Calculated properties

formula	symmetry	theory	result
CsRbPdS2	Imm2	r²SCAN+rVV10	per-atom electron population of the occupied S(3p) states 4.9; occupied S 3p band center relative to the valence band maximum -2.39 eV
B2MoRu5Zr2	P4/mbm, no. 127	DFT-r2SCAN	per-atom electron population of the occupied Zr(4d) states 2.8; barycentre of the filled part of the Zr 4d band referenced to the Fermi energy -2.96 eV; per-atom electron population of the occupied Mo(4d) states 5.0; barycentre of the filled part of the Mo 4d band referenced to the Fermi energy -3.44 eV; per-atom electron population of the occupied Ru(4d) states 7.2; barycentre of the filled part of the Ru 4d band referenced to the Fermi energy -3.11 eV
Ce3NiS7Si	P6_3, no. 173	DFT-r2SCAN	per-atom electron population of the occupied S(3p) states 4.6; barycentre of the filled part of the S 3p band referenced to the Fermi energy -3.60 eV
NdAu3Al7	R-3c	DFT-r2SCAN	per-atom electron population of the occupied Nd(5d) states 2.4; barycentre of the filled part of the Nd 5d band referenced to the Fermi energy -2.52 eV; per-atom electron population of the occupied Au(5d) states 9.5; barycentre of the filled part of the Au 5d band referenced to the Fermi energy -6.05 eV; per-atom electron population of the occupied Al(3p) states 2.2; barycentre of the filled part of the Al 3p band referenced to the Fermi energy -3.74 eV
La4AuAl3	P4/mmm	DFT-r2SCAN	per-atom electron population of the occupied La(5d) states 2.3; barycentre of the filled part of the La 5d band referenced to the Fermi energy -1.91 eV; per-atom electron population of the occupied La(4f) states 0.2; barycentre of the filled part of the La 4f band referenced to the Fermi energy -1.21 eV; per-atom electron population of the occupied Au(5d) states 9.6; barycentre of the filled part of the Au 5d band referenced to the Fermi energy -4.74 eV
Au5Ca2Pd5	Pmmm, no. 47	DFT-r2SCAN	per-atom electron population of the occupied Pd(4d) states 9.5; barycentre of the filled part of the Pd 4d band referenced to the Fermi energy -2.30 eV; per-atom electron population of the occupied Au(5d) states 9.8; barycentre of the filled part of the Au 5d band referenced to the Fermi energy -4.31 eV
Hf2MnGa	P4/mmm	DFT-r2SCAN	per-atom electron population of the occupied Hf(5d) states 3.1; barycentre of the filled part of the Hf 5d band referenced to the Fermi energy -2.58 eV; per-atom electron population of the occupied Mn(3d) states 5.9; barycentre of the filled part of the Mn 3d band referenced to the Fermi energy -1.76 eV; per-atom electron population of the occupied Ga(4s) states 1.1; barycentre of the filled part of the Ga 4s band referenced to the Fermi energy -7.46 eV
AsMgRh	P4/nmm, no. 129	DFT-r2SCAN	per-atom electron population of the occupied Rh(4d) states 8.4; barycentre of the filled part of the Rh 4d band referenced to the Fermi energy -3.11 eV; per-atom electron population of the occupied As(4s) states 1.7; barycentre of the filled part of the As 4s band referenced to the Fermi energy -12.14 eV; per-atom electron population of the occupied As(4p) states 4.1; barycentre of the filled part of the As 4p band referenced to the Fermi energy -4.40 eV
C18H20CuN6O10	P-1, no. 2	r²SCAN+rVV10	per-atom electron population of the occupied Cu(3d) states 9.2; occupied Cu 3d band center relative to the valence band maximum -2.18 eV; per-atom electron population of the occupied C(2p) states 2.4; occupied C 2p band center relative to the valence band maximum -5.91 eV; per-atom electron population of the occupied O(2p) states 4.7; occupied O 2p band center relative to the valence band maximum -4.00 eV
Pd5SbZr	P4/mmm, no. 123	DFT-r2SCAN	per-atom electron population of the occupied Sb(5p) states 3.4; barycentre of the filled part of the Sb 5p band referenced to the Fermi energy -4.21 eV
Gd5O12Tc2	C2/m, no. 12	DFT-r2SCAN	per-atom electron population of the occupied Gd(5d) states 1.2; occupied Gd 5d band center relative to the valence band maximum -3.54 eV; per-atom electron population of the occupied Gd(4f) states 7.1; occupied Gd 4f band center relative to the valence band maximum -3.24 eV; per-atom electron population of the occupied Tc(4d) states 4.7; occupied Tc 4d band center relative to the valence band maximum -4.22 eV
Pt2SnY	P2_1/m, no. 11	DFT-r2SCAN	per-atom electron population of the occupied Sn(5p) states 2.7; barycentre of the filled part of the Sn 5p band referenced to the Fermi energy -3.74 eV